First-principles data

crystal & symmetry & functional & volume of the unit cell (Z = 2) [Å³] & volume per atom [Å³] \\
\hline
Au$_{2}$HgSiS$_{2}$Se$_{2}$ & C2 & r2SCAN & 413.4 & 25.84 \\